Computed values

| Crystal | Symmetry | Theory | Remark | Result | measured |
|---|---|---|---|---|---|
| Rb₂CuCl₃F | Amm2 | r2SCAN+U+rVV10 | - | energy above the convex hull 52 meV/atom; density ρ 3.11 g/cm3 | - |
| AcCrPoO6 | P-31c | r²SCAN | - | energy above the convex hull 143 meV/atom; cohesive energy 5.05 eV atom⁻¹; density ρ 7.31 g/cm3; ΔH_f (incl. SOC) -2.052 eV atom⁻¹ | - |
| K2NiF4-type Rb₂ZnF₄ | I4/mmm | r²SCAN | - | energy above the convex hull 0.0 meV/atom; cohesive energy 3.78 eV atom⁻¹; density ρ 4.44 g/cm3 | - |
| Li₃GdAs₂ | P3̄m1 | r²SCAN | - | energy above the convex hull 0.0 meV/atom; cohesive energy 3.56 eV atom⁻¹; density ρ 5.11 g/cm3 | - |
| C₁₅H₁₀F₃NO₂ | P2₁ | r2SCAN+rVV10 | - | energy above the convex hull 326 meV/atom; cohesive energy 5.21 eV atom⁻¹; density ρ 1.66 g/cm3 | - |
| BaSnNb₂O₈ | C2/m | r²SCAN | - | energy above the convex hull 124 meV/atom; cohesive energy 6.09 eV atom⁻¹; density ρ 4.56 g/cm3; ΔH_f (incl. SOC) -2.682 eV atom⁻¹ | - |
| LiTiO₂ | P1̄ | r2SCAN+U | - | energy above the convex hull 23 meV/atom; density ρ 3.80 g/cm3 | LiTiO2 (Fm-3m): density = 3.8 g/cm³ (powder, cubic, disordered Li and Ti) |
| Na₂InAlF₆ | R3 | r²SCAN | - | energy above the convex hull 72 meV/atom; cohesive energy 4.43 eV atom⁻¹; density ρ 3.49 g/cm3 | - |
| BaSeF | C2/m | r2SCAN+rVV10 | - | energy above the convex hull 0.0 meV/atom; cohesive energy 4.89 eV atom⁻¹; density ρ 5.40 g/cm3 | - |
| Ba2CuF6 | Cmce | r²SCAN | - | energy above the convex hull 0.0 meV/atom; cohesive energy 4.91 eV atom⁻¹; density ρ 5.51 g/cm3 | - |
| YAl2B28 | P1 | r²SCAN | - | energy above the convex hull 0.0 meV/atom; cohesive energy 6.12 eV atom⁻¹; density ρ 2.99 g/cm3 | - |
| NpO₂(SO₄) | P2₁/c | r²SCAN | - | energy above the convex hull 0.0 meV/atom; cohesive energy 5.27 eV atom⁻¹; density ρ 4.92 g/cm3; ΔH_f (incl. SOC) -2.236 eV atom⁻¹ | - |
| Na₂MgZr₂Te₆ | C2/m | r2SCAN+rVV10 | - | energy above the convex hull 22 meV/atom; cohesive energy 3.89 eV atom⁻¹; density ρ 5.04 g/cm3; ΔH_f (incl. SOC) -1.061 eV atom⁻¹ | - |
| KCo(HCO₂)₃ | C2/c | r2SCAN+U | - | energy above the convex hull 117 meV/atom; density ρ 2.36 g/cm3 | - |
| K3PrTb2Te6 | C2/m | r2SCAN+rVV10 | 4f levels left out | energy above the convex hull 2 meV/atom; density ρ 5.18 g/cm3; ΔH_f (incl. SOC) -1.651 eV atom⁻¹ | - |
| Rb₄CeY₃Te₈ | R3̄m | r2SCAN+rVV10 | - | energy above the convex hull 3 meV/atom; cohesive energy 4.20 eV atom⁻¹; density ρ 4.89 g/cm3; ΔH_f (incl. SOC) -1.650 eV atom⁻¹ | - |